Simulation summary

Compound  Space group  Method  Result
La2Pd5Pt5  Pmmm  r2SCAN meta-GGA  Pt 5d electron count per atom (filled states) 9.0; centre of gravity of the occupied Pt 5d states with respect to the Fermi energy -3.22 eV
Sr₂LaNbO₆  C2/m  r2SCAN meta-GGA  K0 132 GPa